DFT results

1. InGa3As4 [Pm-3m]: rSCAN (remark: doubtful: it includes the strain energy of another functional's geometry) energy of mixing from InAs and GaAs in the Fm-3m structure 33.98 meV/atom